Computed values

Within r2SCAN, Mn substituting for Ge in beta-Ge3N4 (P63/m) (1 in 18) is found to have a net spin moment of the cell of 3 μB and a largest spin moment on one atom of 2.505 μB. RhAu₅ (Amm2, no. 38) was studied in r2SCAN, where its resistivity times mean free path along worst axis equals 18.1 ×10⁻¹⁶ Ω m². Nd2RhSi3 (P6/mmm) was studied in r2SCAN, where its plasma energy equals 3.0 eV, its root mean square Fermi speed equals 0.38 ×10⁶ m/s, its coupling weighted logarithmic mean phonon energy equals 18 meV, its coupling weighted root mean square phonon energy equals 24 meV, its lambda times mean square phonon energy equals 260 meV² and its phonon energy below which half of lambda lies equals 17 meV. Within r2SCAN, ordered Ba₀.₇₅Ca₀.₂₅O (Amm2, no. 38) is found to have a net moment of 0.00 μB/atom.